{"formula": "Ca₂PdCu₃Sb₄", "sg": "P4̄m2", "case": "121Sb Mössbauer spectroscopy", "xc": "DFT-r2SCAN", "site-averaged isomer shift δ_IS (rel. to InSb) [mm/s]": 0.16}
{"formula": "RhPtSb4", "sg": "P21/c", "case": "121Sb Mössbauer spectrum", "xc": "DFT-r2SCAN", "site-averaged isomer shift δ_IS (rel. to InSb) [mm/s]": -0.53}